First-principles data

Ti2V2Ru (I4/mmm) by DFT-r2SCAN -> Ti 3d contribution to N(EF) in states per eV per Ti atom 0.49, V 3d contribution to N(EF) in states per eV per V atom 0.74, Ru 4d contribution to N(EF) in states per eV per Ru atom 0.17
ScFe6P4 (P-6m2) by DFT-r2SCAN -> Sc 3d contribution to N(EF) in states per eV per Sc atom 0.28, Fe 3d contribution to N(EF) in states per eV per Fe atom 0.75, P 3p contribution to N(EF) in states per eV per P atom 0.12
ScMoGe (P4/nmm) by DFT-r2SCAN -> Sc 3d contribution to N(EF) in states per eV per Sc atom 1.19, Mo 4d contribution to N(EF) in states per eV per Mo atom 0.70, Ge 4s contribution to N(EF) in states per eV per Ge atom 0.021, Ge 4p contribution to N(EF) in states per eV per Ge atom 0.14
Ni6GaSn (P-6m2) by DFT-r2SCAN -> Ni 3d contribution to N(EF) in states per eV per Ni atom 0.68, Ga 4s contribution to N(EF) in states per eV per Ga atom 0.029, Ga 4p contribution to N(EF) in states per eV per Ga atom 0.14, Sn 5s contribution to N(EF) in states per eV per Sn atom 0.027, Sn 5p contribution to N(EF) in states per eV per Sn atom 0.15
AgCu8Se6 (R-3) by DFT-r2SCAN -> Ag 4d contribution to N(EF) in states per eV per Ag atom 0.36, Cu 3d contribution to N(EF) in states per eV per Cu atom 0.42, Se 4p contribution to N(EF) in states per eV per Se atom 0.91
Ba2In3Ga5 (P-4m2) by DFT-r2SCAN -> Ba 5d contribution to N(EF) in states per eV per Ba atom 0.21, In 5s contribution to N(EF) in states per eV per In atom 0.032, In 5p contribution to N(EF) in states per eV per In atom 0.27, Ga 4s contribution to N(EF) in states per eV per Ga atom 0.060, Ga 4p contribution to N(EF) in states per eV per Ga atom 0.25
LiCeZrS4 (Imma) by DFT-r2SCAN -> Ce 5d contribution to N(EF) in states per eV per Ce atom 0.024, Ce 4f contribution to N(EF) in states per eV per Ce atom 1.97, Zr 4d contribution to N(EF) in states per eV per Zr atom 0.12, S 3p contribution to N(EF) in states per eV per S atom 0.006
β-Au7Ga2 by DFT-r2SCAN -> Au 5d contribution to N(EF) in states per eV per Au atom 0.077, Ga 4s contribution to N(EF) in states per eV per Ga atom 0.12, Ga 4p contribution to N(EF) in states per eV per Ga atom 0.33
CaPt2Zn5 (Immm) by DFT-r2SCAN -> Ca 3d contribution to N(EF) in states per eV per Ca atom 0.46, Pt 5d contribution to N(EF) in states per eV per Pt atom 0.19, Zn 3d contribution to N(EF) in states per eV per Zn atom 0.008
EuZnGeS4 (Fddd) by DFT-r2SCAN -> Eu 5d contribution to N(EF) in states per eV per Eu atom 0.038, Eu 4f contribution to N(EF) in states per eV per Eu atom 2.73, Zn 3d contribution to N(EF) in states per eV per Zn atom 0.002, Ge 4s contribution to N(EF) in states per eV per Ge atom 0.066, Ge 4p contribution to N(EF) in states per eV per Ge atom 0.026, S 3p contribution to N(EF) in states per eV per S atom 0.037
Mg6PdAu (I4/mmm) by DFT-r2SCAN -> Pd 4d contribution to N(EF) in states per eV per Pd atom 0.11, Au 5d contribution to N(EF) in states per eV per Au atom 0.035
Ti3VRh12 (P4/mmm) by DFT-r2SCAN -> Ti 3d contribution to N(EF) in states per eV per Ti atom 0.53, V 3d contribution to N(EF) in states per eV per V atom 0.69, Rh 4d contribution to N(EF) in states per eV per Rh atom 0.58
Y2AlSi3 (Fmmm) by DFT-r2SCAN -> Y 4d contribution to N(EF) in states per eV per Y atom 0.58, Al 3p contribution to N(EF) in states per eV per Al atom 0.27, Si 3p contribution to N(EF) in states per eV per Si atom 0.30
Sc2Ir6C (Fm-3m) by DFT-r2SCAN -> Sc 3d contribution to N(EF) in states per eV per Sc atom 0.12, Ir 5d contribution to N(EF) in states per eV per Ir atom 0.36, C 2p contribution to N(EF) in states per eV per C atom 0.078
MnFeNiAl (F-43m) by DFT-r2SCAN -> Mn 3d contribution to N(EF) in states per eV per Mn atom 0.43, Fe 3d contribution to N(EF) in states per eV per Fe atom 0.88, Ni 3d contribution to N(EF) in states per eV per Ni atom 0.24, Al 3p contribution to N(EF) in states per eV per Al atom 0.17
Y3Pt4Ga2 (C2/m) by DFT-r2SCAN -> Y 4d contribution to N(EF) in states per eV per Y atom 0.74, Pt 5d contribution to N(EF) in states per eV per Pt atom 0.25, Ga 4s contribution to N(EF) in states per eV per Ga atom 0.053, Ga 4p contribution to N(EF) in states per eV per Ga atom 0.81
Ba6Tc2ON6 (R-3) by DFT-r2SCAN -> Ba 5d contribution to N(EF) in states per eV per Ba atom 0.22, Tc 4d contribution to N(EF) in states per eV per Tc atom 1.24, O 2p contribution to N(EF) in states per eV per O atom 0.028, N 2p contribution to N(EF) in states per eV per N atom 0.29
Ce6Pd6P17 (I-43m) by DFT-r2SCAN -> Ce 5d contribution to N(EF) in states per eV per Ce atom 0.49, Ce 4f contribution to N(EF) in states per eV per Ce atom 0.15, Pd 4d contribution to N(EF) in states per eV per Pd atom 0.15, P 3p contribution to N(EF) in states per eV per P atom 0.092
MnFeGe (Pnma) by DFT-r2SCAN -> Mn 3d contribution to N(EF) in states per eV per Mn atom 0.55, Fe 3d contribution to N(EF) in states per eV per Fe atom 0.50, Ge 4s contribution to N(EF) in states per eV per Ge atom 0.050, Ge 4p contribution to N(EF) in states per eV per Ge atom 0.25
BaMgAlSn2 (I-4m2) by DFT-r2SCAN -> Ba 5d contribution to N(EF) in states per eV per Ba atom 0.45, Al 3p contribution to N(EF) in states per eV per Al atom 0.24, Sn 5s contribution to N(EF) in states per eV per Sn atom 0.076, Sn 5p contribution to N(EF) in states per eV per Sn atom 0.48
NbNi15Cu4 (P4/mmm) by DFT-r2SCAN -> Nb 4d contribution to N(EF) in states per eV per Nb atom 0.50, Ni 3d contribution to N(EF) in states per eV per Ni atom 0.76, Cu 3d contribution to N(EF) in states per eV per Cu atom 0.24
Ca2Cu3ZnSn4 (P-4m2) by DFT-r2SCAN -> Ca 3d contribution to N(EF) in states per eV per Ca atom 0.24, Cu 3d contribution to N(EF) in states per eV per Cu atom 0.11, Zn 3d contribution to N(EF) in states per eV per Zn atom 0.013, Sn 5s contribution to N(EF) in states per eV per Sn atom 0.049, Sn 5p contribution to N(EF) in states per eV per Sn atom 0.46
Mg6AuGa5 (Cmmm) by DFT-r2SCAN -> Au 5d contribution to N(EF) in states per eV per Au atom 0.056, Ga 4s contribution to N(EF) in states per eV per Ga atom 0.11, Ga 4p contribution to N(EF) in states per eV per Ga atom 0.42
AgMnTaS4 (Imma) by DFT-r2SCAN -> Ag 4d contribution to N(EF) in states per eV per Ag atom 0.060, Mn 3d contribution to N(EF) in states per eV per Mn atom 0.25, Ta 5d contribution to N(EF) in states per eV per Ta atom 0.51, S 3p contribution to N(EF) in states per eV per S atom 0.17